First-principles data

Compound	Space group	Case	Theory	Remark	Result
C5H5AuClNO	P-1	-	r2SCAN+rVV10	-	formation energy -0.2 eV per atom
copper zinc oxide (CuZnO2)	No. 156	-	r2SCAN+rVV10	-	electronic density of states near the Fermi level (within about 0.2 eV) 0.666 states/eV per atom; Fermi velocity averaged over the Fermi surface 2.211 10⁵ m/s
ZnTiP2O8	No. 12	-	MACE-MPA-0 (machine-learned potential)	-	G_VRH 32.46 GPa; Young's modulus (Voigt–Reuss–Hill average) 78.19 GPa; Poisson's ratio (Hill) 0.204; longitudinal sound velocity vl (polycrystalline) 5.118 km/s; speed of sound (shear waves, polycrystal) 3.120 km/s; Debye characteristic temperature from elastic data 441.1 K
cobalt vanadium bromide (CoVBr6)	No. 12	-	r2SCAN+U+rVV10 shifted to the HSE06 gap	-	refractive index at 589 nm at 3° to the c axis 0.84; n(589 nm) nearly ⊥ bc 2.06; refractive index nb at 589 nm 2.68
Ag2CdSnSe3S	No. 8	conduction electrons	r2SCAN with spin–orbit coupling	The undoped crystal's own electrons and holes change the coefficient by 10 μV/K or more up to 10¹⁸ per cm³ at 600 K and up to 10¹⁹ at 900 K, and the second set's often at heavier doping and lower temperature too. Those values hang on the gap, and on giving electrons and holes the same relaxation time. r2SCAN usually makes a gap too narrow. HSE06 gives these bands a gap of 0.81 eV	Seebeck coefficient (1e+18 cm⁻³ doping, 600 K) -192 μV/K; Seebeck coefficient (1e+19 cm⁻³ doping, 600 K) -116 μV/K
a-Zr0.6Sc0.4O1.8/InAs	-	-	dielectric-dependent PBE0	a learned potential made the glass; this method failed its lab check	calculated Eg,ins 5.693 eV
CeCu3Mn4O12	Im-3	-	r2SCAN+U	-	lightness (L*) 56; CIELAB a* (+ red, − green) 1; CIELAB yellow-blue coordinate b* -3; CIE 1976 a,b chroma 4
intermetallic Ba2Ca3Rh2	No. 12	-	r2SCAN	-	ratio of absorption cross-section to particle volume for a small sphere suspended in water at wavelengths of 400 to 700 nm 22 μm²/μm³; ratio of absorption cross-section to particle volume for a small sphere suspended in water at wavelengths of 700 to 1350 nm 6.9 μm²/μm³
NbGaF6	-	(001) film, about 13 Å thick (on the ordered crystal's own axes)	PBEsol	-	VBM depth below vacuum 7.3 eV
strontium yttrium scandium telluride (SrYScTe4)	No. 62	-	HSE06+D3	-	formation energy -1.7 eV per atom
Ca3Al3NbSi2O14	No. 150	-	r2SCAN	-	mean Ca on-site force constant 108 N/m; mean Al on-site force constant 415 N/m; mean Nb on-site force constant 520 N/m; mean Si on-site force constant 758 N/m; mean O on-site force constant 289 N/m
cubic perovskite strontium metasilicate	-	-2.4% [110] uniaxial strain, lateral dimensions fixed	RS-DDH	-	calculated minimum direct band gap 6.360 eV
farringtonite-type Co3(PO4)2	P21/c	-	r2SCAN+U	-	electron effective mass along the b axis 12 m_0
zinc blende carborundum	-	(B_C–N_C) defect complex	r2SCAN	-	lowest energy found relative to the nearest-neighbour configuration for defects 4.36 Å apart in charge state 0 0.19 eV
CaLi2In	Fm-3m	-	optB88-vdW	-	electronic density of states near the Fermi level (within about 0.2 eV) 0.676 states/eV per atom; Fermi velocity averaged over the Fermi surface 3.974 10⁵ m/s
iron zinc tin oxide (FeZnSn2O6)	No. 146	neutral Vac_Fe, cell size N_atoms = 40	WC	-	electronic density of states near the Fermi level (within about 0.4 eV) 0.253 states/eV per atom; near-EF spin polarization -98.38 %; total spin moment ms of the cell 14.03 Bohr magnetons; largest on-site spin moment 3.899 Bohr magnetons